{"compound": "orthorhombic YbNiGe", "space_group": "Pnma, #62", "method": "r2SCAN", "total spin moment [μB per formula unit]": 0.00}
{"compound": "cubic ScCoNiAl", "space_group": "F-43m, #216", "method": "r2SCAN", "magnetic moment [μB per formula unit]": 0.00}
{"compound": "cubic HfFe4Co", "space_group": "F-43m, #216", "method": "r2SCAN", "magnetic moment [μB/formula unit]": 10.90}
{"compound": "CsPd6Ir3Te18", "space_group": "P-31m", "method": "r²SCAN+rVV10", "total magnetic moment [μB/formula unit]": 0.00}
{"compound": "trigonal BaMg2Sb2", "space_group": "P-3m1, #164", "method": "r2SCAN", "net moment [μB/formula unit]": 0.00}
{"compound": "V14OsSb", "space_group": "R-3m", "method": "r2SCAN", "magnetic moment [μB/formula unit]": 0.00}
{"compound": "orthorhombic CsAl2F7", "space_group": "Cmcm, #63", "method": "r²SCAN+rVV10", "magnetic moment per formula unit [μB]": 0.00}
{"compound": "CaTaN2", "space_group": "R-3m", "method": "PBEsol", "total spin moment [μB per formula unit]": 0.00}
{"compound": "orthorhombic Ti5MnPt6", "space_group": "Immm, #71", "method": "BEEF-vdW", "magnetic moment [μB/formula unit]": 2.23}
{"compound": "orthorhombic CsRbAgSeCl", "space_group": "Cmc2_1, #36", "method": "optB86b-vdW", "total magnetic moment per formula unit [μB]": 0.00}
{"compound": "triclinic Sc7CrW12O48", "space_group": "P1, #1", "method": "r2SCAN", "remark": "the magnetic order is undecided", "total magnetic moment [μB per formula unit]": 3.00}
{"compound": "tetragonal Cr3P", "space_group": "I-4, #82", "method": "r2SCAN", "magnetic moment [μB/formula unit]": 0.00}